* Ca<sub>2</sub>OF<sub>2</sub> (P-3m1): r2SCAN meta-GGA density 3.28 g/cc, energy above the lowest-energy combination of other phases 62 meV/atom, cohesive energy (E<sub>coh</sub>) 5.53 eV/atom
* NbCoAs (Pnma): r2SCAN meta-GGA density 9.01 g/cc, energy above the lowest-energy combination of other phases 32 meV/atom, cohesive energy (E<sub>coh</sub>) 5.17 eV/atom, N(E<sub>F</sub>) 0.40 per eV per atom